Calculated properties

* hexagonal PdCuIn [P6̄m2]: PET-OMat-S (machine-learned potential) lowest Γ-point phonon frequency excluding acoustic modes (imaginary reported as negative) -44.43 cm-1
* Mg2Hg2S3Te [Cmmm]: HSE lowest Γ-point phonon frequency excluding acoustic modes (imaginary reported as negative) -76.47 cm-1
* trigonal NaLiCdO₂ [P3m1]: r2SCAN+D4 lowest Γ-point phonon frequency excluding acoustic modes (imaginary reported as negative) 120.8 cm-1, ε∞ (isotropic average) 3.864, long-wavelength refractive index n∞ averaged over polarisation directions 1.966
* orthorhombic Ba₂CuO₃ [Immm], +1% strain applied along the [001] axis: HSE03 lowest Γ-point phonon frequency excluding acoustic modes (imaginary reported as negative) 86.53 cm-1
* RbCsMgBrCl3 [I4mm]: r²SCAN lowest Γ-point phonon frequency excluding acoustic modes (imaginary reported as negative) 48.67 cm-1
* MgZn4Se5 [I-4]: r2SCAN+D3(BJ)-ATM lowest Γ-point phonon frequency excluding acoustic modes (imaginary reported as negative) 75.85 cm-1, ε∞ (isotropic average) 5.872, long-wavelength refractive index n∞ averaged over polarisation directions 2.423, refractive index difference ne − no -0.001
* cubic SrCu₄Ag [F4̄3m]: PET-MAD-S 1.6 (machine-learned potential) lowest Γ-point phonon frequency excluding acoustic modes (imaginary reported as negative) 83.47 cm-1
* hexagonal LaIrZn [P6̄m2], +2.4% strain along [11̄00], no Poisson relaxation: PET-MAD-S 1.6 (machine-learned potential) lowest Γ-point phonon frequency excluding acoustic modes (imaginary reported as negative) 55.97 cm-1
* rhombohedral La₂Te₃ [R3̄c]: r²SCAN lowest Γ-point phonon frequency excluding acoustic modes (imaginary reported as negative) 31.96 cm-1, average lattice thermal conductivity at 300 K 1.365 W/m·K, in-plane (⊥ c) lattice thermal conductivity at 300 K 1.189 W/m·K, lattice thermal conductivity in the c direction at 300 K 1.716 W/m·K, isotopically pure lattice thermal conductivity κ_pure at 300 K, averaged over x, y and z 1.371 W/m·K; vs measured: La2Te3 (Th3P4 type, I-43d): thermal conductivity 0.7 W/(m K)
* rhombohedral Ti₂V₃Pd [R3̄m]: GGA-PBEsol lowest Γ-point phonon frequency excluding acoustic modes (imaginary reported as negative) 152.8 cm-1
* HfGe4SiN8 [R3m]: GGA-PBEsol lowest Γ-point phonon frequency excluding acoustic modes (imaginary reported as negative) 82.51 cm-1, ε∞ (isotropic average) 7.543, average lattice thermal conductivity at 300 K 7.540 W/m·K, in-plane (⊥ c) lattice thermal conductivity at 300 K 6.703 W/m·K, lattice thermal conductivity in the c direction at 300 K 9.213 W/m·K, isotopically pure lattice thermal conductivity κ_pure at 300 K, averaged over x, y and z 7.662 W/m·K
* SiO2 [P6322], +2.4% uniaxial strain along [0001]: B1WC lowest Γ-point phonon frequency excluding acoustic modes (imaginary reported as negative) 42.90 cm-1
* rhombohedral Sn₅S₃Se₂ [R3̄m]: r²SCAN lowest Γ-point phonon frequency excluding acoustic modes (imaginary reported as negative) -69.40 cm-1
* TiCu [Pmma]: r²SCAN (remark: doubtful: it relaxed to a cell whose proportions differ from the given one's by over 8%) lowest Γ-point phonon frequency excluding acoustic modes (imaginary reported as negative) 102.0 cm-1
* trigonal ZrTaSnTe₆ [P3m1]: rVV10 lowest Γ-point phonon frequency excluding acoustic modes (imaginary reported as negative) 16.30 cm-1
* trigonal In₃Al₃P₂Sb₄ [P3m1], under 3 GPa: r²SCAN lowest Γ-point phonon frequency excluding acoustic modes (imaginary reported as negative) 27.54 cm-1